Computed values

Cl on O's site in CaWO4 (I41/a) was studied in r2SCAN with HSE06 band edges (remark: further charges may be stable), where its full width at half maximum of the emission band at 300 K for hole capture at charge 0 equals 0.63 eV.
The point defect Vac_O in orthorhombic SrZnO2 (Pnma) (multiplicity 4, Wyckoff letter c, fractional position 0.05, 0.25, 0.74) was studied in HSE06 (remark: further charges may be stable), where its full width at half maximum of the emission band at 300 K for hole capture at charge +1 equals 0.65 eV.
The point defect Vac_O in wolframite-type GaTaO4 (4g site at (0.23, 0.11, 0.92)) was studied in r2SCAN with HSE06 band edges, where its full width at half maximum of the emission band at 300 K for hole capture at charge 0 equals 0.76 eV.
N on O's site in BaZrO3 (I4/mcm) (site 4a at 0 0 0.25) was studied in r2SCAN with HSE06 band edges, where its photoluminescence linewidth at 300 K for recombination of a conduction-band electron with the defect in charge state 0 equals 0.68 eV.
Within r2SCAN with HSE06 band edges, O vacancy in ZnInGaO4 (R3m) (site 3a at 0 0 0.36) (remark: further charges may be stable) is found to have a full width at half maximum of the emission band at 300 K for hole capture at charge 0 of 0.56 eV.
Within r2SCAN+rVV10 with HSE06 band edges, the point defect Vac_S in monoclinic Ag2CdSnS4 (Pc) (on the 2a site, fractional coordinates 0.37, 0.15, 1.0) (remark: further charges may be stable) is found to have a photoluminescence linewidth at 300 K for recombination of a conduction-band electron with the defect in charge state +2 of 0.37 eV.
Within r2SCAN+rVV10 with HSE06 band edges, the point defect As_Se in monoclinic ZrSe3 (P21/m) (Wyckoff 2e, x = 0.61, y = 0.25, z = 0.83) is found to have a photoluminescence linewidth at 300 K for recombination of a conduction-band electron with the defect in charge state 0 of 0.26 eV.
The point defect Ni_Zr in tetragonal Zr3GeO8 (I-42m) (Wyckoff 4d, x = 0, y = 0.5, z = 0.25) was studied in HSE06 (remark: further charges may be stable), where its photoluminescence linewidth at 300 K for recombination of a conduction-band electron with the defect in charge state -1 equals 0.72 eV.
The point defect N_i in monoclinic ScAl7N8 (Cm) was studied in r2SCAN with HSE06 band edges, where its full width at half maximum of the emission band at 300 K for hole capture at charge -1 equals 0.67 eV.
Zr on Pm's site in Cs3Pr2PmS6 (C2/m) was studied in r2SCAN+rVV10 with HSE06 band edges (remark: further charges may be stable), where its full width at half maximum of the emission band at 300 K for hole capture at charge 0 equals 0.32 eV.
The point defect Mg_In in cubic CaIn2O4 (Fd-3m) was studied in r2SCAN with HSE06 band edges (remark: further charges may be stable), where its photoluminescence linewidth at 300 K for recombination of a conduction-band electron with the defect in charge state 0 equals 0.62 eV.
Within r2SCAN with HSE06 band edges, the point defect Si_Sb in monoclinic Rb2SbB3O8 (P21/c) (remark: further charges may be stable) is found to have a photoluminescence linewidth at 300 K for recombination of a conduction-band electron with the defect in charge state 0 of 0.86 eV.
The point defect Li_i in orthorhombic MgSe2O5 (Pbcn) was studied in r2SCAN with HSE06 band edges (remark: further charges may be stable), where its full width at half maximum of the emission band at 300 K for hole capture at charge 0 equals 0.77 eV.
Within r2SCAN with HSE06 band edges, the point defect Vac_Cd in cubic CdZn3Se4 (P-43m) (remark: further charges may be stable) is found to have a photoluminescence linewidth at 300 K for recombination of a conduction-band electron with the defect in charge state -1 of 0.37 eV.
Within DD-RSH-CAM, Er on Ta's site in B-Ta2O5 (C2/c) (remark: further charges may be stable) is found to have a photoluminescence linewidth at 300 K for recombination of a conduction-band electron with the defect in charge state -1 of 0.82 eV.
Ba vacancy in Ba3NF3 (P21/m) (site 2e at 0.22 0.25 0.92) was studied in r2SCAN with HSE06 band edges (remark: further charges may be stable), where its photoluminescence linewidth at 300 K for recombination of a conduction-band electron with the defect in charge state -1 equals 0.45 eV.
Within r2SCAN with HSE06 band edges, the point defect O_P in rhombohedral Ag2Cd3P10 (R3m) (site 9b, x/a = 0.18, y/b = 0.82, z/c = 0.24) (remark: further charges may be stable) is found to have a full width at half maximum of the emission band at 300 K for hole capture at charge -1 of 0.27 eV.
Mg on Al's site in Ga3AlO6 (P-1) was studied in r2SCAN with HSE06 band edges (remark: further charges may be stable), where its photoluminescence linewidth at 300 K for recombination of a conduction-band electron with the defect in charge state 0 equals 0.68 eV.
The point defect Cd_i in wurtzite CdS (P63mc) was studied in DD-RSH-CAM (remark: further charges may be stable), where its full width at half maximum of the emission band at 300 K for hole capture at charge +1 equals 0.43 eV.
Within r2SCAN with HSE06 band edges, the point defect N_O in orthorhombic BaMgTe2O7 (Ama2) (site 4b, x/a = 0.25, y/b = 0.49, z/c = 0.96) is found to have a full width at half maximum of the emission band at 300 K for hole capture at charge -1 of 0.67 eV.
The point defect N_Si in monoclinic SrSi7N10 (Pc) (on the 2a site, fractional coordinates 0.65, 0.38, 0.28) was studied in r2SCAN with HSE06 band edges (remark: further charges may be stable), where its photoluminescence linewidth at 300 K for recombination of a conduction-band electron with the defect in charge state 0 equals 0.66 eV.
Within r2SCAN with HSE06 band edges, interstitial K in HfO2 (Pca21) (remark: further charges may be stable) is found to have a full width at half maximum of the emission band at 300 K for hole capture at charge 0 of 0.69 eV.
Within r2SCAN+rVV10 with HSE06 band edges, the point defect Se_Cd in monoclinic Cd3Te2Se (Cc) (on the 4a site, fractional coordinates 0.0, 0.24, 0.52) (remark: further charges may be stable) is found to have a photoluminescence linewidth at 300 K for recombination of a conduction-band electron with the defect in charge state +1 of 0.38 eV.